Calculated properties

optPBE-vdW predicts that PdCo7Ge4 (P-3m1) (remark: doubtful: it includes the strain energy of another functional's geometry) has a ΔEf of -0.07 eV atom⁻¹.
rMS-RPBEl predicts that Sn6TeSe (Pmmm) (1 + 1 superlattice) has a ΔEf of -0.09 eV atom⁻¹.